With DFT-HSE06, we obtain for substitutional Ga at the SiO2/Si(001) interface, Si site, abrupt interface model (1.69·10¹⁴ at./cm²) (remark: a nearly equal site gives another shift; includes band bending; an idealized interface; this method failed its lab check) a potential step from the dopant (rise of SiO2's bands against Si's) of 0.26 eV.